Simulation summary

| Compound | Symmetry | Theory | Electron effective mass [m0] |
|---|---|---|---|
| monoclinic CdGaTaO5 | C2/c, No. 15 | r2SCAN | 0.43 |
| monoclinic BiAuOSe | P21, No. 4 | r2SCAN | 0.54 |